Calculated properties

DFT-r2SCAN predicts that tetragonal Y-Ir-Zn compound Y₅Ir₄Zn in P4/mmm has a net magnetic moment μ of 0.00 Bohr magnetons per atom.
DFT-r2SCAN predicts that tetragonal calcium zirconium manganese silicide CaZrMn₄Si₄ in P4/mmm has a net magnetic moment μ of 0.00 Bohr magnetons per atom.
mBEEF gives trigonal chromium titanium selenide Cr₄TiSe₈ in P3̄m1 a net magnetic moment μ of 0.88 Bohr magnetons per atom.
DFT-r2SCAN gives monoclinic copper plutonium fluoride CuPuF₅ in C2/c a net magnetic moment μ of 0.57 Bohr magnetons per atom.